Computed values

PBEsol, at the ground state's structure predicts that AlLaSr₂O₅ (No. 46) has an estimated depth of the Ce³⁺ 5d level below the conduction band edge of 0.60 eV. r2SCAN meta-GGA gives CuCoTi₄ (No. 123) (remark: metallic, and in good metals electrons carry most of the heat) a Pugh ratio (K/G) of 1.99, a longitudinal acoustic velocity of 6.26 km/s, a transverse speed of sound of 3.43 km/s, an average acoustic velocity of 3.82 km/s, a θD of 464 K and an amorphous limit of the lattice thermal conductivity of 1.2 W/m·K. BEEF-vdW predicts that Pd₂SmLiP₂ (No. 164) (+1.2% strain applied along the [1-100] axis) has a near-Fermi-level density of states (DOS, window half-width ≈ 0.2 eV) of 1.458 states/eV per atom, a spin polarisation of the electronic states near the Fermi level of 66.41 % and a largest single-site spin moment (m_max) of 5.368 μ_B. r2SCAN meta-GGA predicts that CuHg2InSe4 (I-4) (+1% biaxial strain in the (001) plane, other dimensions held) (remark: without LO-TO splitting) has a highest optical phonon frequency at Γ of 202 1/cm. MS2 predicts that Pd₃Ti₃Ge₂Si (No. 189) (remark: doubtful: it includes the strain energy of another functional's geometry) has an E_f of -0.77 eV per atom. DFT (PBEsol) gives In₂CaI₄ (No. 12) an elastic-constant Debye temperature TD of 110.8 K. r2SCAN meta-GGA predicts that Ga₃Sr₂ (No. 63) has a bulk modulus of 40 GPa. r2SCAN meta-GGA predicts that a neutral Ag vacancy (V_Ag) in φ-In₂Ag (No. 140) (Ag-rich) has a ΔEf without atomic relaxation of 0.54 eV and a change in total magnetic moment of 0.0 μ_B.